Calculated properties

When negative charge carriers (e⁻) in clinopyroxene CaGe2O6Zn is calculated with HSE06 + SOC, the Seebeck coefficient at 900 K (doping 1e+18 per cm³) is -505 μV/K, the Seebeck coefficient at 900 K (doping 1e+19 per cm³) is -309 μV/K and the Seebeck coefficient at 900 K (doping 1e+20 per cm³) is -133 μV/K.

We ran r2SCAN + SOC on As6BaPt4 (space group C2/c, #15) (remark: The undoped crystal's own electrons and holes change the coefficient by 10 μV/K or more up to 10¹⁸ per cm³ at 600 K and up to 10¹⁹ at 900 K, and the second set's often at heavier doping and lower temperature too. Those values, of which some even have their sign reversed, hang on the gap, and on giving electrons and holes the same relaxation time. r2SCAN usually makes a gap too narrow. HSE06 gives these bands a gap of 0.64 eV) and found that its undoped conductivity over relaxation time (best conducting, 300 K) is 0.00055 ×10¹⁸ per Ω m s, its undoped conductivity over relaxation time (best conducting, 600 K) is 0.12 ×10¹⁸ per Ω m s, its undoped conductivity over relaxation time (best conducting, 900 K) is 0.93 ×10¹⁸ per Ω m s, its undoped conductivity over relaxation time (second, 300 K) is 0.00040 ×10¹⁸ per Ω m s, its undoped conductivity over relaxation time (second, 600 K) is 0.087 ×10¹⁸ per Ω m s and its undoped conductivity over relaxation time (second, 900 K) is 0.69 ×10¹⁸ per Ω m s.

We ran r2SCAN meta-GGA on CaGa3O7Y (space group Cmm2, #35) and found that its powder d is 0.29 pm/V, its largest d with pump and harmonic polarised alike is 0.50 pm/V and its Miller ratio is 0.021 pm/V.

We ran r2SCAN+rVV10 on Sn3SSe5 (space group Cm) and found that its formation energy is -0.5 eV/atom.

When sulfur trioxide (space group P-42_1c, #114) is calculated with rev-vdW-DF2, the electron effective mass is 0.81 m_e.

When N on O's site in pyrochlore Y2Ge2O7 (space group Fd-3m) (site 48f at 0.42 0.12 0.12, in the growth that favours it most) is calculated with r2SCAN with HSE06 band edges (remark: further charges may be stable), the formation energy with Fermi level at valence band top (charge +1) is 1.63 eV, the formation energy with Fermi level at valence band top (charge 0) is 2.96 eV and the formation energy with Fermi level at valence band top (charge -1) is 5.34 eV.

When β-lead tellurite is calculated with r2SCAN meta-GGA, the strongest Raman line is 125 cm-1, the strongest Raman line percent of area is 14, the strongest Raman line efficiency is 410 ×10⁻⁹ per cm per sr, the total Raman efficiency is 3000 ×10⁻⁹ per cm per sr and the mean electronic permittivity is 4.94.

When CrO3W (space group P2_1/c, #14) is calculated with r2SCAN+U, the density is 8.40 g/cm³.

We ran r2SCAN meta-GGA on Mn6ScSi6 (space group P6/mmm, #191) and found that its mean Bader basin volume (Sc) is 10.2 Å³, its mean Bader basin volume (Mn) is 11.2 Å³ and its mean Bader basin volume (Si) is 15.2 Å³.

We ran r2SCAN meta-GGA on In2Mg5Zn (space group I4/mmm, #139) and found that its nearest neighbours (Mg–Mg) is 3.04 Å, its nearest neighbours (Mg–Zn) is 3.04 Å and its nearest neighbours (In–In) is 3.14 Å.

When CoZrBr6 (space group C2/c) (at 300 K) is calculated with r2SCAN+U+rVV10, the median speed (heat carriers along the worst direction) is 1.2 km/s and the median lifetime (heat carriers along the worst direction) is 16 ps.

When GaY8Zn2 (space group C2/m, #12) is calculated with r2SCAN meta-GGA, the formation energy is -0.2 eV/atom.